When TiNbSe<sub>4</sub> (P2/m) is calculated with r2SCAN+rVV10, the conventional cell volume (Z = 1) is 132.4 Å³ and the volume per atom is 22.06 Å³.

We ran DFT-HSE06 on Sr<sub>3</sub>Al<sub>2</sub>SnGe (Imm2) and found that its cell volume V (14 atoms) is 422.3 Å³.

When MnCo<sub>5</sub> (P-62m) is calculated with PET-OMat-S (machine-learned potential), the unit cell volume (6 atoms) is 64.67 Å³.

We ran DFT-r2SCAN on vacancy-ordered double perovskite rubidium hexachlorozirconate (Fm-3m) and found that its volume of the conventional unit cell is 1062 Å³ and its number of atoms in the cell is 36.

When Mo<sub>4</sub>Te<sub>3</sub>S<sub>5</sub> (Cm) is calculated with PBE+D3(BJ), the unit cell volume is 477.0 Å³ and the number of formula units Z is 2.

We ran PET-OMAD-S (machine-learned potential) on ZrHfSi<sub>2</sub> (Pmmn) and found that its volume of the conventional unit cell is 139.6 Å³ and its number of formula units Z is 2.

When K<sub>3</sub>SnCl<sub>5</sub> (P2<sub>1</sub>/c) is calculated with DFT-r2SCAN, the volume of the unit cell (Z = 4) is 1073 Å³.

We ran DFT-r2SCAN on Pd<sub>6</sub>VSe<sub>2</sub>S<sub>6</sub> (R3) and found that its volume of the unit cell (hexagonal axes, Z = 3) is 839.2 Å³.